r²SCAN predicts that Sr₂LaPd₉ [P6₃/mmc] has a Re(ε) at 633 nm of -1.9 and an imaginary part of the dielectric function at 633 nm of 21. r²SCAN predicts that Sc2HfCo2 [C2/c] has a Re(ε) at 633 nm of 0.38 and an imaginary part of the dielectric function at 633 nm of 24. r²SCAN gives Sc₅Pt₄Ge₆ [Immm] a Re(ε) at 633 nm of 11 and an imaginary part of the dielectric function at 633 nm of 20. r²SCAN predicts that ScZrRuRh [P4mm] has a Re(ε) at 633 nm of -1.0 and an imaginary part of the dielectric function at 633 nm of 17.